| crystal | symmetry | system | functional | result |
|---|---|---|---|---|
| La3RuAl3Si2 | P-62m | - | r2SCAN | Ru quadrupolar coupling magnitude 55.3 MHz; highest NQR transition frequency for Ru 16.6 MHz; aluminum electric field gradient (Vzz) -2.82 ×10²¹ V/m²; Al-site field-gradient asymmetry parameter 0.22; Al quadrupolar coupling magnitude 9.98 MHz; highest NQR transition frequency for Al 2.97 MHz |
| Tl2Pb2USe6 | C2/m | - | r²SCAN+rVV10 | energy above the hull (EAH) 60 meV per atom; E_coh 3.79 eV per atom; crystal density 7.32 g/cm^3; ΔEf with SOC -0.734 eV per atom |
| Ba3V4Ag3 | Pmma | - | r2SCAN | largest atomic magnetic moment 1.93 μ_B; μ_0M_s 0.00 T; spin polarization ratio at the Fermi energy (absolute value) 0.00 %; energy change from FM to the most stable non-FM ordering -88 meV per magnetic atom |
| MgCd2O3 | Cc | electrons | HSE06+SOC | (S²σ/τ)_max at T = 300 K 2.1 ×10¹⁰ W/(m K² s); (S²σ/τ)_max at T = 600 K 5.8 ×10¹⁰ W/(m K² s); (S²σ/τ)_max at T = 900 K 10 ×10¹⁰ W/(m K² s) |